Simulation summary

compound & symmetry & theory & result \\
\hline
NiCu3 & Pm-3m & SevenNet-0 (machine-learned potential) & volume of the conventional unit cell 46.29 Å³; number of atoms in the cell 4 \\
tetraphosphorus triselenide & Pnma & r2SCAN+D3(BJ) & cell volume 741.7 Å³; number of atoms in the cell 28 \\